{"compound": "Pnma SrNbO₃(100) on top of I4₁/amd Sn(100)", "method": "r²SCAN+rVV10", "work of interfacial separation [J/m²]": 1.89, "shortest interfacial contact distance [Å]": 2.92, "Φ(film) − Φ(substrate) [eV]": -0.70}
{"compound": "C2/m Nb₂Se(001) on top of I4/mmm Na₂HgO₂(001)", "method": "r²SCAN+rVV10", "remark": "this method failed a lab check: work of separation", "work of interfacial separation [J/m²]": 1.60}
{"compound": "P-42₁m BaSe₃(001) on top of Ia-3 Lu₂O₃(100)", "method": "r²SCAN+rVV10", "work of interfacial separation [J/m²]": 0.978, "shortest interfacial contact distance [Å]": 1.82, "interface dipole Δ [eV]": 0.654}
{"compound": "Fm-3m Na2Te(111) on R-3m CaGa2As2(11-20)", "method": "r²SCAN+rVV10", "work of interfacial separation [J/m²]": 0.57, "shortest interfacial contact distance [Å]": 2.76, "interface dipole Δ [eV]": -1.52}